Calculated properties

When trigonal MgCdTe2 (P3m1) is calculated with r2SCAN + spin-orbit coupling, the valence spin splitting is 0.00 meV, the conduction spin splitting is 0.00 meV and the conduction spin splitting coefficient α is 0.31 eV Å.
We ran r2SCAN with HSE06 band edges on a beryllium-on-silicon antisite in chalcopyrite beryllium silicon nitride (in the growth that favours it most) and found that its formation energy with Fermi level in mid gap is 2.98 eV.
We ran HSE06 on orthorhombic MgCdZn4Se2Te4 (C222) and found that its highest zone-centre vibration of the computed cell is 285.9 cm⁻¹ and its energy of mixing from CdZn2SeTe2 and MgZn2SeTe2 in the I-4m2 structure is -0.493 meV/atom.
When monoclinic BiMnTeO6 (P21/c) is calculated with r2SCAN+U shifted to the HSE06 gap, the refractive index at long wavelengths is 2.14, the electronic permittivity is 4.56, the refractive index at 589 nm is 2.21, the birefringence at long wavelengths is 0.081, the birefringence at 589 nm is 0.093 and the Abbe number is 17.
When triclinic RbSbO(OH)4 (P-1) is calculated with r²SCAN, the electron mass (at 11° from c) is 0.46 m_e, the electron mass (at 8° from [1−10]) is 0.49 m_e and the electron mass (at 23° from the normal to the bc plane) is 0.55 m_e.
We ran r2SCAN+U on trigonal NaYPuBr6 (P-31c) and found that its sizes of spin moments (with spin-orbit coupling, Pu) is 5.35 μB and its net spin moment (with spin-orbit coupling) is 5.86 μB per formula unit.
When electrons in triclinic Ge4Se3S (P-1) is calculated with HSE06 + spin-orbit coupling, the Seebeck coefficient at 300 K (doping 1e+18 per cm³) is -535 μV/K, the Seebeck coefficient at 300 K (doping 1e+19 per cm³) is -342 μV/K, the Seebeck coefficient at 300 K (doping 1e+20 per cm³) is -174 μV/K and the Seebeck coefficient at 300 K (doping 1e+21 per cm³) is -43 μV/K.
We ran HSE06 on CsCmS2 (R-3m) and found that its theoretical least direct gap is 2.98 eV and its theoretical band gap with spin-orbit coupling is 2.76 eV.
When the (10-10) surface of BeTe (P63mc) is calculated with r2SCAN+rVV10, the surface energy is 0.65 J/m2.
We ran r2SCAN + spin-orbit coupling on electrons in Na2YbCdSb2 (Pmc21) (remark: The undoped crystal's own electrons and holes change the coefficient by 10 μV/K or more up to 10²⁰ per cm³ at 300 K, up to 10²⁰ at 600 K and up to 10²¹ at 900 K, and the second set's often at heavier doping and lower temperature too. Those values hang on the overlap, and on giving electrons and holes the same relaxation time. r2SCAN can close a real gap. HSE06 gives these bands a gap of 0.68 eV) and found that its Seebeck coefficient at 300 K (doping 1e+18 per cm³) is -122 μV/K, its Seebeck coefficient at 300 K (doping 1e+19 per cm³) is -121 μV/K, its Seebeck coefficient at 300 K (doping 1e+20 per cm³) is -114 μV/K and its Seebeck coefficient at 300 K (doping 1e+21 per cm³) is -44 μV/K.
We ran r²SCAN on hexagonal La3RhPdPtSn3 (P-6) and found that its nearest neighbours (Rh–Sn) is 2.80 Å, its nearest neighbours (Pd–Sn) is 2.95 Å, its nearest neighbours (Pt–Sn) is 2.98 Å and its nearest neighbours (La–Pt) is 3.10 Å.
We ran r²SCAN on orthorhombic KTlCrO4 (Cmcm) and found that its electron density of states mass is 1.2 m_e, its effective density of conduction states at 300 K is 3.1e+19 per cm³, its distance to the next conduction band is 0.26 eV, its hole mass is 2.9 m_e, its hole density of states mass is 4.3 m_e and its effective density of valence states at 300 K is 2.3e+20 per cm³.
When hexagonal Ni2TaGa (P63/mmc) is calculated with r²SCAN, the net spin moment (with spin-orbit coupling) is 0.19 μB per formula unit.
We ran r²SCAN on cubic Mg2Ni6BC (Fm-3m) and found that its colour CIELAB (L*) is 76, its colour CIELAB (a*) is -2, its colour CIELAB (b*) is 9 and its colour CIELAB (C*) is 9.
We ran r²SCAN on Heusler ScPt2Al and found that its interband ε2 (3 eV) is 5.8 and its interband ε2 (5 eV) is 8.8.
We ran r²SCAN on CdSiN2 (Pna21) and found that its strongest Raman line is 576 cm-1, its strongest Raman line percent of area is 37, its strongest Raman line efficiency is 66 ×10⁻⁹ per cm per sr, its total Raman efficiency is 180 ×10⁻⁹ per cm per sr and its mean electronic permittivity is 5.25.